Computed values

Within r²SCAN, Ga₃Ir₄MgSr₂ (space group P4̄m2, #115) is found to have an unscreened Drude plasma frequency ħω_p of 3.30 eV, a smallest principal value of unscreened ħω_p of 2.64 eV, a lowest plasmon frequency of 13.40 eV, an opaque-surface solar absorptance α_sol of 43 %, a T_lum (film thickness 10 nm) of 23 % and a hyperbolic spectral bandwidth Δ(ħω) of 0.00 eV. Within HSE06, wurtzite-stannite Ag₂HgSe₄Sn is found to have a calculated minimum direct energy gap of 0.43 eV and a bandgap calculated with spin–orbit coupling (SOC) of 0.38 eV.